Simulation summary

tetragonal RhZrSc₂ (P4/mmm)
functional: r2SCAN meta-GGA
E_above_hull: 67 meV/atom
atomisation energy per atom: 5.29 eV per atom
DOS at EF: 0.85 per eV per atom
bare electronic specific heat coefficient γ: 8.00 mJ/(mol K²)
mass per unit volume: 5.84 g/cm3

orthorhombic FeNb₃Ta₂ (Cmmm)
functional: r2SCAN meta-GGA
E_above_hull: 74 meV/atom
atomisation energy per atom: 6.61 eV per atom
DOS at EF: 0.86 per eV per atom
bare electronic specific heat coefficient γ: 12.18 mJ/(mol K²)
mass per unit volume: 11.44 g/cm3
formation energy with SOC: 0.035 eV per atom

tetragonal Pd₃Y₂Ca (P4/mmm)
functional: r2SCAN meta-GGA
E_above_hull: 9 meV/atom
atomisation energy per atom: 4.61 eV per atom
DOS at EF: 0.53 per eV per atom
bare electronic specific heat coefficient γ: 7.56 mJ/(mol K²)
mass per unit volume: 6.87 g/cm3

tetragonal Pu₂N₂Te (I4/mmm)
functional: r2SCAN meta-GGA
E_above_hull: 0.0 meV/atom
atomisation energy per atom: 5.22 eV per atom
DOS at EF: 0.36 per eV per atom
bare electronic specific heat coefficient γ: 4.30 mJ/(mol K²)
mass per unit volume: 11 g/cm3
formation energy with SOC: -1.594 eV per atom

tetragonal AgNi₆Fe (P4/mmm)
functional: r2SCAN meta-GGA
E_above_hull: 134 meV/atom
atomisation energy per atom: 4.36 eV per atom
DOS at EF: 0.76 per eV per atom
bare electronic specific heat coefficient γ: 14.40 mJ/(mol K²)
mass per unit volume: 9.33 g/cm3

orthorhombic Ga₂ZnMg₃Y₂Gd (Amm2)
functional: r2SCAN meta-GGA
E_above_hull: 0.0 meV/atom
atomisation energy per atom: 3.23 eV per atom
DOS at EF: 0.39 per eV per atom
bare electronic specific heat coefficient γ: 8.28 mJ/(mol K²)
mass per unit volume: 5.00 g/cm3

tetragonal InPtMg₂La (I4mm)
functional: r2SCAN meta-GGA
E_above_hull: 62 meV/atom
atomisation energy per atom: 3.77 eV per atom
DOS at EF: 0.51 per eV per atom
bare electronic specific heat coefficient γ: 5.95 mJ/(mol K²)
mass per unit volume: 6.90 g/cm3
formation energy with SOC: -0.673 eV per atom

monoclinic Zn₂Pd₂Zr (C2/m)
functional: r2SCAN meta-GGA
E_above_hull: 55 meV/atom
atomisation energy per atom: 3.92 eV per atom
DOS at EF: 0.42 per eV per atom
bare electronic specific heat coefficient γ: 5.00 mJ/(mol K²)
mass per unit volume: 9.21 g/cm3

monoclinic Al₃Pt₂Sr (C2/m)
functional: r2SCAN meta-GGA
E_above_hull: 43 meV/atom
atomisation energy per atom: 4.95 eV per atom
DOS at EF: 0.32 per eV per atom
bare electronic specific heat coefficient γ: 4.56 mJ/(mol K²)
mass per unit volume: 8.10 g/cm3
formation energy with SOC: -0.949 eV per atom

Ti4Ta2Nb5 (P-1)
functional: r2SCAN meta-GGA
E_above_hull: 42 meV/atom
atomisation energy per atom: 6.03 eV per atom
DOS at EF: 1.46 per eV per atom
bare electronic specific heat coefficient γ: 37.8 mJ/(mol K²)
mass per unit volume: 8.68 g/cm3
formation energy with SOC: 0.037 eV per atom

cubic Ag₃Na₄CsF₁₂ (Im3̄)
functional: r2SCAN meta-GGA
E_above_hull: 10 meV/atom
atomisation energy per atom: 3.38 eV per atom
DOS at EF: 0.76 per eV per atom
bare electronic specific heat coefficient γ: 36.0 mJ/(mol K²)
mass per unit volume: 4.44 g/cm3

orthorhombic AmCoCsS₃ (Cmcm)
functional: r²SCAN+rVV10
E_above_hull: 0.0 meV/atom
atomisation energy per atom: 4.38 eV per atom
DOS at EF: 0.39 per eV per atom
bare electronic specific heat coefficient γ: 5.52 mJ/(mol K²)
mass per unit volume: 5.52 g/cm3
formation energy with SOC: -1.467 eV per atom

tetragonal Ru₂NiYC (P4/mmm)
functional: r2SCAN meta-GGA
E_above_hull: 72 meV/atom
atomisation energy per atom: 6.01 eV per atom
DOS at EF: 0.32 per eV per atom
bare electronic specific heat coefficient γ: 3.75 mJ/(mol K²)
mass per unit volume: 8.86 g/cm3

monoclinic Pd₄Ca₃Sr₂ (P2₁/c)
functional: r2SCAN meta-GGA
E_above_hull: 0.0 meV/atom
atomisation energy per atom: 3.55 eV per atom
DOS at EF: 0.37 per eV per atom
bare electronic specific heat coefficient γ: 7.83 mJ/(mol K²)
mass per unit volume: 5.14 g/cm3

cubic InMnRb₂Br₆ (Fm3̄m)
functional: r²SCAN+U+rVV10
E_above_hull: 73 meV/atom
DOS at EF: 0.12 per eV per atom
bare electronic specific heat coefficient γ: 2.7 mJ/(mol K²)
mass per unit volume: 4.15 g/cm3

orthorhombic MgAmH₄ (Cmc2₁)
functional: r2SCAN meta-GGA
E_above_hull: 4 meV/atom
atomisation energy per atom: 2.65 eV per atom
DOS at EF: 0.07 per eV per atom
bare electronic specific heat coefficient γ: 1.02 mJ/(mol K²)
mass per unit volume: 6.65 g/cm3
formation energy with SOC: -0.417 eV per atom

rhombohedral Pd₆Ba₂SiSb (R3̄m)
functional: r2SCAN meta-GGA
E_above_hull: 55 meV/atom
atomisation energy per atom: 4.28 eV per atom
DOS at EF: 0.42 per eV per atom
bare electronic specific heat coefficient γ: 9.8 mJ/(mol K²)
mass per unit volume: 7.73 g/cm3
formation energy with SOC: -0.687 eV per atom

FrMn5Se8 (C2/m)
functional: r2SCAN meta-GGA
E_above_hull: 22 meV/atom
DOS at EF: 0.50 per eV per atom
bare electronic specific heat coefficient γ: 16.4 mJ/(mol K²)
mass per unit volume: 5.72 g/cm3
formation energy with SOC: -0.860 eV per atom

hexagonal NiSc₆Sb₂ (P6̄2m)
functional: r2SCAN meta-GGA
E_above_hull: 9 meV/atom
atomisation energy per atom: 4.47 eV per atom
DOS at EF: 0.66 per eV per atom
bare electronic specific heat coefficient γ: 13.95 mJ/(mol K²)
mass per unit volume: 4.80 g/cm3
formation energy with SOC: -0.704 eV per atom

tetragonal InRu₅Si₄ (P4/mmm)
functional: r2SCAN meta-GGA
E_above_hull: 5 meV/atom
atomisation energy per atom: 5.81 eV per atom
DOS at EF: 0.20 per eV per atom
bare electronic specific heat coefficient γ: 4.8 mJ/(mol K²)
mass per unit volume: 9.22 g/cm3

monoclinic SnAuLa₂ (P2₁/m)
functional: r2SCAN meta-GGA
E_above_hull: 45 meV/atom
atomisation energy per atom: 4.52 eV per atom
DOS at EF: 0.85 per eV per atom
bare electronic specific heat coefficient γ: 8.00 mJ/(mol K²)
mass per unit volume: 8.10 g/cm3
formation energy with SOC: -0.893 eV per atom

orthorhombic Sn₂InCuSe₅ (Cmc2₁)
functional: r²SCAN+rVV10
E_above_hull: 109 meV/atom
atomisation energy per atom: 3.41 eV per atom
DOS at EF: 0.38 per eV per atom
bare electronic specific heat coefficient γ: 8.10 mJ/(mol K²)
mass per unit volume: 5.87 g/cm3
formation energy with SOC: -0.381 eV per atom

tetragonal Al₄Rh₅Mg (P4/mmm)
functional: r2SCAN meta-GGA
E_above_hull: 13 meV/atom
atomisation energy per atom: 5.41 eV per atom
DOS at EF: 0.15 per eV per atom
bare electronic specific heat coefficient γ: 3.6 mJ/(mol K²)
mass per unit volume: 7.97 g/cm3

tetragonal Al₂Ir₂NiCrZr₂ (P4̄m2)
functional: r2SCAN meta-GGA
E_above_hull: 62 meV/atom
atomisation energy per atom: 5.86 eV per atom
DOS at EF: 0.20 per eV per atom
bare electronic specific heat coefficient γ: 3.76 mJ/(mol K²)
mass per unit volume: 9.75 g/cm3
formation energy with SOC: -0.733 eV per atom

tetragonal Al₄IrEuSi₂ (P4/mmm)
functional: r2SCAN meta-GGA
E_above_hull: 0.0 meV/atom
atomisation energy per atom: 4.79 eV per atom
DOS at EF: 0.28 per eV per atom
bare electronic specific heat coefficient γ: 5.28 mJ/(mol K²)
mass per unit volume: 5.84 g/cm3
formation energy with SOC: -0.658 eV per atom

Pd2AgSn (Fm-3m)
functional: r2SCAN meta-GGA
E_above_hull: 18 meV/atom
atomisation energy per atom: 3.96 eV per atom
DOS at EF: 0.36 per eV per atom
bare electronic specific heat coefficient γ: 3.40 mJ/(mol K²)
mass per unit volume: 10.92 g/cm3
formation energy with SOC: -0.373 eV per atom

MgZn2-type Ru₂Tm
functional: r2SCAN meta-GGA
E_above_hull: 0.0 meV/atom
DOS at EF: 0.99 per eV per atom
bare electronic specific heat coefficient γ: 7.02 mJ/(mol K²)
mass per unit volume: 12 g/cm3
net moment of the non-4f electrons: 0.15 μB per formula unit

cubic Mg₂₃La₆ (Fm3̄m)
functional: r2SCAN meta-GGA
E_above_hull: 22 meV/atom
atomisation energy per atom: 2.28 eV per atom
DOS at EF: 0.74 per eV per atom
bare electronic specific heat coefficient γ: 50.8 mJ/(mol K²)
mass per unit volume: 2.98 g/cm3

monoclinic Co₂Y₃La (C2/m)
functional: r2SCAN meta-GGA
E_above_hull: 62 meV/atom
atomisation energy per atom: 4.31 eV per atom
DOS at EF: 0.74 per eV per atom
bare electronic specific heat coefficient γ: 10.38 mJ/(mol K²)
mass per unit volume: 5.47 g/cm3

monoclinic AgZr₂Sc (Cm)
functional: r2SCAN meta-GGA
E_above_hull: 109 meV/atom
atomisation energy per atom: 4.59 eV per atom
DOS at EF: 0.80 per eV per atom
bare electronic specific heat coefficient γ: 7.52 mJ/(mol K²)
mass per unit volume: 6.42 g/cm3

orthorhombic Al₅Pt₃Er (Pnma)
functional: r2SCAN meta-GGA
remark: 4f levels left out
E_above_hull: 0.0 meV/atom
DOS at EF: 0.30 per eV per atom
bare electronic specific heat coefficient γ: 6.30 mJ/(mol K²)
mass per unit volume: 9.71 g/cm3
formation energy with SOC: -1.079 eV per atom

monoclinic PtU₂Si₂ (C2/m)
functional: r2SCAN meta-GGA
E_above_hull: 91 meV/atom
atomisation energy per atom: 5.83 eV per atom
DOS at EF: 0.82 per eV per atom
bare electronic specific heat coefficient γ: 9.65 mJ/(mol K²)
mass per unit volume: 12.7 g/cm3
formation energy with SOC: -0.648 eV per atom